According to r2SCAN, Sr4RhNbO8 (strontium rhodium niobium oxide) [Cmmm, No. 65] has an average second-order on-site IFC of Sr atoms of 108 N/m, an average second-order on-site IFC of Rh atoms of 539 N/m, an average second-order on-site IFC of Nb atoms of 524 N/m and an average second-order on-site IFC of O atoms of 187 N/m.
At the PBEsol level, Na3In2GaO6 (sodium indium gallium oxide) [C2/m, No. 12] shows a G_VRH of 47.11 GPa, a modulus of elasticity (Hill average) of 122.4 GPa and a ν (Hill average) of 0.299.
At the r2SCAN level, a statistically disordered mixed crystal of La0.25Ca0.75Ni2Ge2 [I4/mmm, No. 139] shows a ΔH_mix of 1.6 meV atom⁻¹, an interaction parameter of mixing Ω_mix of 0.043 eV per shared site, a mass density of 6.53 g/cm³ and a relative volume deviation from Vegard's law of 0.3 %.
According to HSE06 + SOC, electrons in the conduction band of SnCs2I6 double perovskite has a thermoelectric power (TEP) at 600 K with doping of 1e+18 per cubic centimetre of -415 uV/K, a thermoelectric power (TEP) at 600 K with doping of 1e+19 per cubic centimetre of -227 uV/K and a thermoelectric power (TEP) at 600 K with doping of 1e+20 per cubic centimetre of -82 uV/K.
At the r2SCAN+rVV10 level, Ba2MgS3 (barium magnesium sulfide) [Pnma, No. 62] (calculated at 300 K) shows a κ_lat of 2.4 W/m·K, a lattice thermal conductivity κ_pure of isotopically pure material of 2.4 W/m·K, a lattice thermal conductivity of a polycrystal with 100 nm grains of 1.7 W/m·K, a thermal diffusivity of the lattice of 1.7 mm²/s, a constant-volume heat capacity of 1.41 MJ/(m³ K) and a heat-capacity-weighted anharmonic phonon linewidth as a percentage of frequency of 1.8.
According to r2SCAN, the Zr-Ni-Ir-Sn compound ZrNiIrSn [F-43m, No. 216] has an optical dielectric constant (real part, 633 nm) of 13 and an imaginary part of the dielectric function at 633 nm of 21.
According to r2SCAN with HSE06's shift, amorphous Al38La34Hf28 oxynitride with 9% N (remark: a learned potential made the glass) has a calculated Tauc bandgap Eg of 4.658 eV and a n (λ = 633 nm) of 1.988.
At the r2SCAN+rVV10 level, Cu2InGaTe4 [I-4] shows an occupation n_3d per Cu atom of 9.8, a mean energy of the filled copper 3d states measured from the valence band edge of -2.35 eV, an occupation n_5s per In atom of 1.2, a mean energy of the filled indium 5s states measured from the valence band edge of -6.50 eV, an occupation n_5p per In atom of 1.7 and an occupation n_4s per Ga atom of 1.2.
At the r2SCAN level, Sc8Ga2Bi [C2/m] shows an electric field gradient Vzz at Ga of -3.56 ×10²¹ V/m², an EFG asymmetry parameter η at the Ga site of 0.94, a size of the Ga NMR quadrupolar coupling CQ of 14.7 MHz, a position of the highest-frequency peak in the gallium NQR spectrum of 8.37 MHz, an electric field gradient Vzz at Bi of -10.6 ×10²¹ V/m² and an EFG asymmetry parameter η at the Bi site of 0.41.
At the r2SCAN with HSE06 band edges level, S on F's site in Na3Ag3W2O6F6 [R-3] (remark: further charges may be stable) shows a ZPL position for electron capture by a center of charge 0 of 2.31 eV, an E_rel (e⁻ capture at q = 0) of 0.81 eV, an average phonon energy for electron capture in charge state 0 of 46 meV, a classical NMP barrier (e⁻ capture, initial charge state 0) of 0.69 eV, a photoluminescence peak energy for radiative recombination of a conduction-band electron with the defect in charge state 0 of 1.50 eV and a spectral width of the emission at T = 300 K (e⁻ capture, initial q = 0) of 0.54 eV.
According to r2SCAN+DMFT at 600 K with a fixed double counting, Fe14GaGe (iron gallium germanide) [Cmmm, No. 65] has a magnetic-ion contribution to the states at the poorer edge of the DMFT gap (0 if there is no gap or a wide band sets it) of 0.00 % and an average long-lived magnetic moment of the Fe atoms from DMFT of 1.62 Bohr magnetons.
At the r2SCAN level, CsCl-type CdTm [Pm-3m, No. 221] shows a B0 of 67 GPa.
According to HSE06, Ba5Au2Sb (barium gold antimonide) [I4/mcm, No. 140] has a calculated bandgap energy of 0.0 eV.
At the r2SCAN + SOC level, hole-type charge carriers in IrTaO4 (iridium tantalum oxide) [I4_1md, No. 109] (remark: The undoped crystal's own electrons and holes change the coefficient by 10 μV/K or more up to 10¹⁸ per cm³ at 900 K, and the second set's often at heavier doping and lower temperature too. Those values hang on the gap, and on giving electrons and holes the same relaxation time. r2SCAN usually makes a gap too narrow. HSE06 gives these bands a gap of 2.34 eV) shows a thermoelectric power (TEP) at 900 K with doping of 1e+18 per cubic centimetre of 636 uV/K, a thermoelectric power (TEP) at 900 K with doping of 1e+19 per cubic centimetre of 560 uV/K, a thermoelectric power (TEP) at 900 K with doping of 1e+20 per cubic centimetre of 364 uV/K and a thermoelectric power (TEP) at 900 K with doping of 1e+21 per cubic centimetre of 177 uV/K.
According to r2SCAN+rVV10, Bi2La7SbN2 [I4/mmm, No. 139] has a plasma frequency of 3.20 eV, a square root of the mean-square Fermi velocity of 3.60 ×10⁵ m/s, a figure of merit ρ0λ of 19.5 ×10⁻¹⁶ Ω m², a ħω_p,min of 1.34 eV, a maximum plasma frequency of 3.80 eV and a ρλ product along the best axis of 13.9 ×10⁻¹⁶ Ω m².
According to r2SCAN, CoPdGe [Cmcm] has a maximum magnetic moment on an individual atom of 1.64 Bohr magnetons, a μ_0M_s of 0.00 T, a modulus of the electron spin polarization P(EF) of 0.00 % and a magnetic energy difference ΔE = E_other − EFM (lowest-energy other order) of -60 meV per magnetic atom.
According to PET-OMat-S (machine-learned potential), In3Al2Sb4As [Imm2] has a G_VRH of 22.77 GPa, a modulus of elasticity (Hill average) of 58.17 GPa, a ν (Hill average) of 0.277, an empirical Vickers hardness estimate of 3.438 GPa, a speed of sound (longitudinal, polycrystalline) of 3.873 km/s and a transverse elastic wave velocity in the polycrystal of 2.150 km/s.
At the r2SCAN level, CsPTeO5 [P-1, No. 2] shows a m*_DOS (electrons) of 3.5 m₀, a conduction-band effective DOS at 300 K of 1.6e+20 cm⁻³, an energy offset of the second conduction band from the first of 0.44 eV, a hole mass of 3.1 m₀, a density of states effective mass of holes of 5.3 m₀ and an effective density of states for holes at T = 300 K of 3e+20 cm⁻³.
According to r2SCAN, Ca5YZn6 [Cmmm] has a calculated bandgap energy of 0.0 eV.
According to r2SCAN, AcNpTiO6 [P312] has a size of the spin moment per neptunium atom with spin-orbit interaction included of 1.64 Bohr magnetons and a spin contribution to the total magnetic moment with SOC of 1.84 μB per formula unit.
At the r2SCAN level, YB2 on SiGe (110) shows an interfacial energy of 0.77 J/m^2.
According to r2SCAN+DMFT at 600 K with a fixed double counting, the Fe-Ni-Rh-Ga compound Fe6NiRh4Ga [Pmmm, No. 47] (double counting: fixed, bands: r2scan, kelvin: 600) has a magnetic-ion contribution to the states at the poorer edge of the DMFT gap (0 if there is no gap or a wide band sets it) of 0.00 %.
At the r2SCAN+rVV10 level, HgSeHBr [Cm, No. 8] shows an energy offset between the first and second valence bands of 0.31 eV.
According to r2SCAN, the Cr-Co-Ir compound Cr2CoIr [Pmm2, No. 25] has a magnetization M of 0.0 μB per atom.